BaAg2Sn2 (I4/mmm) by r2SCAN-L → conventional cell volume (10 atoms) 274.1 Å³
Na5Fe3O8 (C2/m) by r2SCAN+U → conventional cell volume (Z = 2) 341.8 Å³
monoclinic Ca2MgTe3 (P2/m) by r2SCAN+rVV10 → conventional cell volume 387.8 Å³, number of formula units Z 2
rhombohedral LaTaP2 (R-3m) by PBEsol → conventional cell volume (hexagonal axes, 12 atoms) 238.7 Å³, volume per atom 19.89 Å³
orthorhombic Ta5Al (Cmmm) by EAM (force field) (remark: doubtful: it relaxed to a cell whose proportions differ from the given one's by over 8%) → conventional cell volume 217.9 Å³, number of atoms in the cell 12
monoclinic Hf4Co2In4Sn (P2/m) by r2SCAN → conventional cell volume 218.6 Å³, number of formula units Z 1
Zr3Bi2As (Cmcm) by r2SCAN → conventional cell volume (24 atoms) 559.3 Å³
orthorhombic Pb3S2Se (Cmcm) by PBEsol → conventional cell volume (Z = 4) 640.2 Å³, volume per atom 26.67 Å³
cubic Sr2ScRuO6 (Fm-3m) by HSE06 (remark: not the ground state) → conventional cell volume 505.2 Å³, number of atoms in the cell 40
tetragonal Nb6Hg2Zn (I4/mmm) by r2SCAN+rVV10 → conventional cell volume 324.5 Å³, number of formula units Z 2
tetragonal MnFeIr2Co2In2 (P-4m2) by r2SCAN → conventional cell volume 116.7 Å³, number of formula units Z 1
orthorhombic Cd5ZnP2Bi2 (Cmmm) by PET-OMat-S (machine-learned potential) → conventional cell volume 581.8 Å³, number of atoms in the cell 20